ZrCo6Pt4Si2 (P-6m2); PET-OMat-S (machine-learned potential); unit cell volume (Z = 1): 175.8 Å³